| compound | space group | theory | result |
|---|---|---|---|
| LiNiSi4O10 | P2/c | r2SCAN+U | volume of the unit cell 439.4 Å³; number of formula units Z 2; volume per atom 13.73 Å³ |
| Sr3Al5 | P63/mmc | r²SCAN | volume of the unit cell (Z = 2) 422.6 Å³ |